Simulation summary

1. RuAl2 (I4/mmm): HISS volume of the conventional unit cell (6 atoms) 80.74 Å³
2. cubic Laves phase Ir$_2$Ca: r2SCAN volume of the conventional unit cell 427.0 Å³, number of atoms in the cell 24